| compound | space group | case | functional | remark | result |
|---|---|---|---|---|---|
| Dy2O3 | P-3m1 | C(O) center, at (0, 0, 0), Wyckoff 1a | HSE06 hybrid DFT | further charges may be stable; 4f levels left out | transition level above valence band (0/-1) 2.76 eV; transition level below conduction band (0/-1) 2.99 eV; transition level above valence band (-1/-2) 3.53 eV; transition level below conduction band (-1/-2) 2.22 eV |
| BiScS3 | P21/m | Sn(Bi) center | r²SCAN+rVV10 with HSE06 band edges | - | transition level above valence band (+1/0) 0.83 eV; transition level below conduction band (+1/0) 0.98 eV; transition level above valence band (0/-1) 0.87 eV; transition level below conduction band (0/-1) 0.95 eV |